{"compound": "BaMgAsBr", "space_group": "P4/nmm", "method": "HSE06", "compression modulus [GPa]": 33}
{"compound": "tetragonal Ca₄PdAu", "space_group": "P4/mmm", "method": "r2SCAN", "calculated electronic band gap [eV]": 0.00}
{"compound": "hexagonal BaPd₃Zn₂", "space_group": "P6/mmm", "method": "r2SCAN", "absorption cross section per unit volume of a small sphere in water from 400 to 700 nm [μm²/μm³]": 20, "absorption cross section per unit volume of a small sphere in water from 700 to 1350 nm [μm²/μm³]": 5.0}
{"compound": "SrPt2GeSi", "space_group": "P4/nmm", "method": "r2SCAN", "atomic volume [Å^3/atom]": 19.0}
{"compound": "trigonal CaMgPd₂Ge₂", "space_group": "P3̄m1", "method": "r2SCAN", "EFG tensor eigenvalue Vzz for Ca [×10²¹ V/m²]": -0.69, "electric field gradient asymmetry η at the calcium nucleus": 0.00, "abs(CQ) for Ca [MHz]": 0.684, "Ca NQR frequency ν_NQR (highest line) [MHz]": 0.147, "EFG tensor eigenvalue Vzz for Mg [×10²¹ V/m²]": 1.13, "electric field gradient asymmetry η at the magnesium nucleus": 0.00}
{"compound": "monoclinic C₁₂H₁₄Cl₄CuF₂N₂", "space_group": "P2₁/c", "method": "r²SCAN+rVV10", "compression modulus [GPa]": 14}
{"compound": "monoclinic C₁₅H₁₃Cl₂N₃O₅", "space_group": "Cc", "method": "r²SCAN+rVV10", "mean C Bader volume [Å^3]": 8.5, "mean H Bader volume [Å^3]": 5.8, "mean O Bader volume [Å^3]": 16.3, "mean N Bader volume [Å^3]": 9.9, "mean Cl Bader volume [Å^3]": 29.7}
{"compound": "hexagonal Ni₂CuSn", "space_group": "P6₃/mmc", "method": "PET-OMat-S (machine-learned potential)", "c44 [GPa]": 10.61, "isotropic Poisson ratio (VRH)": 0.407, "polycrystalline longitudinal sound velocity [km s⁻¹]": 4.372, "speed of sound (shear waves, polycrystal) [km s⁻¹]": 1.729, "Debye temperature ΘD from the average sound velocity [K]": 240.7}
{"compound": "tetragonal ordered Hg₀.₅Cd₀.₅Te", "space_group": "I4̄2d", "system": "conduction electrons", "method": "r²SCAN + SOC", "remark": "The undoped crystal's own electrons and holes change the coefficient by 10 μV/K or more up to 10¹⁸ per cm³ at 600 K and up to 10¹⁸ at 900 K, and the second set's often at heavier doping and lower temperature too. Those values hang on the gap, and on giving electrons and holes the same relaxation time. r2SCAN usually makes a gap too narrow. HSE06 gives these bands a gap of 0.48 eV", "peak τ-scaled power factor σS²/τ at 300 K [×10¹⁰ W/(m K² s)]": 0.48, "peak τ-scaled power factor σS²/τ at 600 K [×10¹⁰ W/(m K² s)]": 1.8, "peak τ-scaled power factor σS²/τ at 900 K [×10¹⁰ W/(m K² s)]": 3.7}
{"compound": "CoIr4Al5", "space_group": "P4/mmm", "method": "r2SCAN", "rigidity modulus [GPa]": 133, "E [GPa]": 335, "Poisson's ratio (μ)": 0.26, "mass density [g/cm³]": 12.3, "K [GPa]": 233, "A^U": 0.13}
{"compound": "monoclinic PbCe₂Br₈", "space_group": "C2/m", "method": "r²SCAN+rVV10", "net spin moment [μ_B/atom]": 0.00}
{"compound": "rhombohedral CaNbN₂", "space_group": "R3̄m", "method": "r2SCAN", "heat of formation [eV/atom]": -1.38}